First-principles data

hexagonal Rb₂ThF₆ [P6̄2m], vacant rubidium site (VRb), under the most favorable growth conditions for the defect by r2SCAN with HSE06 band edges (remark: further charges may be stable) → formation energy with Fermi level in mid gap -0.88 eV
Co2FeAl [Fm-3m], dilute As solute by r2SCAN (remark: it replaces Al) → heat of solution at saturation -0.13 eV, change of volume 1.9 Å³ per solute atom
orthorhombic ZnGeAsP [I2₁2₁2₁] by r2SCAN → field gradient Vzz (Zn) -1.47 ×10²¹ V/m², field gradient's asymmetry (Zn) 0.02, quadrupole coupling size (Zn) 4.34 MHz, highest NQR line (Zn) 1.30 MHz, field gradient Vzz (Ge) -0.60 ×10²¹ V/m², field gradient's asymmetry (Ge) 0.59
tetragonal Ca₂Pt₃AgGa₄ [P4̄m2] by r2SCAN → states at Fermi level with spin-orbit coupling 0.49 per eV per atom
monoclinic La₂NpPuN₆ [P2₁/c] by r2SCAN shifted to the HSE06 gap → refractive index at long wavelengths 2.96, electronic permittivity 8.77, refractive index at 589 nm 3.37, birefringence at long wavelengths 0.200, birefringence at 589 nm 0.247, onset of direct absorption at 1 per μm 2.15 eV
monoclinic Hf₄CoNi₃Si₄ [Pm] by PBEsol → volume 14.2 Å³ per atom
orthorhombic LaMn₆Al₆ [Imm2] by r2SCAN → resistivity times mean free path along worst axis 41.9 ×10⁻¹⁶ Ω m²
Y5Ag2Ga2 [Cmce] by r2SCAN → states at the Fermi level 0.74 per eV per atom
CoAs2 [P21/c] by HSE06 → calculated band gap 0.28 eV; vs experimental value: band gap = 0.35 eV (thermal gap, approximate)
orthorhombic MgSiAs₂ [Pna2₁] by r2SCAN → volume 23.5 Å³ per atom
GdFeO3-type SmTiO₃, (001) slab, 2 O termination above O, from the bulk band edges by r2SCAN+U (remark: 4f levels left out) → surface electron affinity 2.22 eV
monoclinic Y₃Si₃O₁₀F [P2₁/c] by r2SCAN → highest polar longitudinal frequency 1078 cm-1